* P3Se2S [P-3m1]: PET-MAD-S 1.6 (machine-learned potential) cell volume V (6 atoms) 108.0 Å³